We ran r2SCAN on BiSn₃Sc₂ in I4₁/amd, tetragonal and found that its ε_1 at 633 nm is -5.8 and its Im(ε) at 633 nm is 22.

When AlGa₂N₃ in Imm2, orthorhombic is calculated with PBEsol, with HSE06's band energies, the hole transport relaxation time τ_h is 39 fs, the hole mobility along the highest-mobility axis (full matrix elements) is 76 cm² V⁻¹ s⁻¹, the magnitude of the Seebeck coefficient at a hole concentration of 10¹⁸ cm⁻³ in that model is 580 μV K⁻¹, the density of states effective mass m*_d of holes from HSE06 bands is 1.93 m0 and the hole mobility weighted by the density-of-states effective mass to the power 3/2 is 130 cm² V⁻¹ s⁻¹.